First-principles data

Task: estimate the DFT-r2SCAN result for a neutral lanthanum monovacancy in La₅Sn₂Ge [Pbam] (2a site (0, 0, 0), La-rich conditions).
Answer: defect formation energy 1.5 eV

Q: What does MACE-MPA-0 (machine-learned potential) give for a neutral Zn vacancy in SrZn2F6 [C2/m] (36-atom cell, from the pure elements)?
A: The defect formation energy is 6.3 eV.

Q: What does DFT-r2SCAN give for a neutral oxygen monovacancy in Cs₅As₃O₁₀ [P4₁2₁2] (oxygen-rich environment)?
A: The defect formation energy is 2.0 eV.

Task: estimate the r²SCAN+SOC result for a neutral Ag-on-Pd antisite (site 5 of 5) in Pd12Ag3Cu [P4/mmm] (32-atom cell, from the pure elements) (remark: doubtful: it includes the strain energy of another functional's geometry).
Answer: defect formation energy -0.1 eV

Q: What does DFT-r2SCAN give for a neutral aluminum monovacancy (next to 6 Al and 6 Cu) in eta2-AlCu (in the aluminum-rich limit, using a cell of 30 atoms)?
A: The defect formation energy is 1.2 eV.

Task: estimate the MACE-MPA-0 (machine-learned potential) result for a neutral oxygen monovacancy (site 4 of 4) in BaPbTi₂O₆ [Amm2] (30-atom simulation cell, with respect to the elemental phases) (remark: doubtful: it relaxed to a cell whose proportions differ from the given one's by over 8%).
Answer: defect formation energy 5.2 eV

Task: estimate the PET-OMat-S (machine-learned potential) result for neutral interstitial antimony in Sb₃Se₂ [R3̄m] (in the antimony-rich limit, using a cell of 35 atoms) (remark: doubtful: it includes the strain energy of another functional's geometry).
Answer: defect formation energy 1.4 eV

Task: estimate the DFT-r2SCAN result for a neutral tellurium monovacancy in BaCuTe₂O₇ [Ama2] (Wyck. 4b, frac. coords. 0.25 0.43 0.24, Te-rich environment).
Answer: defect formation energy 5.7 eV

Task: estimate the DFT-PBEsol result for neutral arsenic on the aluminum site (site 1 of 5) in GaAl₅As₅Sb [P3m1] (48-atom simulation cell, with respect to the elemental phases).
Answer: defect formation energy 2.0 eV

Q: What does DFT-PBEsol give for a neutral F vacancy (2-fold site) in CsMgTlF4 [I4mm] (35-atom cell, from the pure elements)?
A: The defect formation energy is 5.3 eV.

Task: estimate the r²SCAN+rVV10 result for a neutral aluminum monovacancy in YAlC [Cmcm] (aluminum-rich environment).
Answer: defect formation energy 3.3 eV

Task: estimate the r²SCAN+D3(BJ) result for a neutral Zn vacancy in CaZnTeO5 [C2/c] (32-atom cell, from the pure elements).
Answer: defect formation energy 6.7 eV